Calculated properties

| formula | space group | functional | remark | total energy with respect to the C2 configuration with 50% unlike-atom pairs [meV per atom] |
|---|---|---|---|---|
| Au2ClF3 | P-1 | PBEsol+D3 | doubtful: it includes the strain energy of another functional's geometry | 4.727 |